Simulation summary

Within r2SCAN+rVV10 shifted to the HSE06 gap, triclinic C9H6Br3N (P-1, no. 2) is found to have a direct absorption edge (α = 1 μm⁻¹) of 3.91 eV, a theoretical E_onset − Eg of 0.10 eV, a direct absorption edge (α = 10 μm⁻¹) of 3.98 eV, a direct absorption coefficient at 589 nm of 0.00 per μm and an ideal solar cell efficiency for a 0.5 μm thick absorber with direct absorption only of 0.1 %.

hexagonal LaAl12O19 (P63mc, no. 186) was studied in HSE06, where its theoretical band-gap energy equals 0.0 eV.

Ni(111) in contact with zircon-type HfSiO4(101) was studied in r2SCAN+rVV10 (remark: this method failed a lab check: a work of adhesion's change between two substrates), where its interfacial work of separation equals 1.51 J/m2, its adhesion work (no more than twice the surface energy of the metal) equals 1.51 J/m2 and its Young contact angle θY equals 113 degrees.

orthorhombic dicalcium manganate (Ca2MnO4) (Pbam, no. 55) was studied in r2SCAN+U, where its molecular-field ordering temperature equals 76 K, its ΘCW equals 71 K, its spin wave (SW) bandwidth WSW equals 26 meV and its smallest spin wave velocity equals 0.31 km/s.

Within r2SCAN+U, monoclinic MnTaO4 (C2/m, no. 12) (at a temperature of 600 K) is found to have a median free path ℓ of the phonons that carry heat of 18 nm, a v_median of heat-carrying phonons of 2.9 km/s and a median lifetime of heat-carrying phonons of 4.6 ps.

Within r2SCAN+rVV10, the orthorhombic CsBi (0 0 1) surface (P212121, no. 19) is found to have a surface energy of 0.2 J/m2.

orthorhombic BaYAgS2Se (Cmcm, no. 63) was studied in PET-OMAD-S (machine-learned potential), where its frequency of the lowest Γ-point optical mode (negative values denote imaginary frequencies) equals 32.15 cm⁻¹.

Within r2SCAN, Ba2BeH6 (P-3m1) is found to have an ab-plane effective electron mass of 0.73 mₑ and a me* along c of 0.28 mₑ.